Computed values

r2SCAN with HSE06 band edges gives an interstitial Au atom (Au_i) in A-lanthanum oxide (remark: further charges may be stable) a unpaired electrons (charge +3) of 0.00, a unpaired electrons (charge +2) of 1, a unpaired electrons (charge +1) of 0.00 and a unpaired electrons (charge -1) of 0.00.
DFT (r2SCAN) predicts that Eu3(BO3)2 (space group C2/c) has a magnetisation of 1.65 T.
DFT (r2SCAN) gives Sr2Au5Sn2 (space group #12) a reflectance (450 nm) of 55 %, a reflectance (550 nm) of 56 %, a reflectance (633 nm) of 60 % and a reflectance (650 nm) of 60 %.
r2SCAN with HSE06 band edges gives substitutional Fe on the Zn site (FeZn) in CdZn7Se8 (space group #216) (site 24g at 0.0 0.25 0.25) an emission width at 300 K (electron capture at charge +1) of 0.25 eV.
r2SCAN+D3(BJ)-ATM predicts that an atomically thin sheet of In2Ga2Se3Te (space group #6) (1 layer) has a cleavage energy of 0.14 J/m².
r2SCAN+rVV10 gives Hf2ZrMoSe8 (space group #12) (remark: not the ground state; without LO-TO splitting) a top optical phonon of 245 cm⁻¹.
r2SCAN + SOC predicts that AlSnO3 (space group #162) has a valence spin splitting of 0.00 meV, a valence spin splitting coefficient α of 0.00 eV Å, a conduction spin splitting of 0.00 meV and a conduction spin splitting coefficient α of 0.00 eV Å.
DFT (r2SCAN) predicts that FrAm2F8 (space group #12) has a sizes of spin moments (with spin-orbit coupling, Am) of 4.81 μB and a net spin moment (with spin-orbit coupling) of 10.64 μB per formula unit.
DFT (r2SCAN) predicts that interstitial B in amorphous Hf2Si2O5N2 (mean over sites) (remark: the same calculation in HSE06 failed its lab check in oxides; a learned potential made the glass) has a transition level above valence band (+3/+2) of 2.17 eV, a transition level above valence band (+2/+1) of 1.31 eV and a transition level above valence band (+3/+1) of 1.74 eV.
r2SCAN+rVV10 gives RbNaMg2Sb2 (space group P4mm) a volume of 31.2 Å³ per atom.
DFT (r2SCAN) gives Ba8RhAu2Sn (space group #10) a resistivity times mean free path along worst axis of 56.2 ×10⁻¹⁶ Ω m².
r2SCAN with hybrid band edges predicts that the a-Si0.8Ti0.2O1.71N0.19/4H-SiC heterojunction (remark: a learned potential made the glass; this method failed a lab check: barrier for electrons) has an electron barrier of 1.356 eV.
DFT (r2SCAN) gives Ba4Pd2O (space group I4/mmm) a unscreened plasma energy of free electrons of 2.82 eV, a least unscreened plasma energy over polarisations of 1.99 eV, a lowest plasmon of 1.45 eV, a width of clear window above plasmon of 0.00 eV, a sunlight absorbed by an opaque piece of 56 % and a daylight through a 10 nm film of 40 %.
DFT (r2SCAN) gives Tm3CuO6 (space group #2) a hole mass (at 2° from b) of 0.53 m_e and a hole mass (at 4° from a) of 9.8 m_e.
DFT (r2SCAN) gives Li4Ag4In(210) (space group #139) a surface energy of 0.78 J/m².
DFT (r2SCAN) gives Y4PtS2 (space group Cmcm) a magnetisation of 0.031 T and a spin polarisation at Fermi level of -6 %.